According to MS-PBEl, monoclinic MnMg11B4N12 in Cm (near configuration) (remark: doubtful: it includes the strain energy of another functional's geometry) has a pair interaction energy E_int (negative values indicate attraction) of -0.724 eV.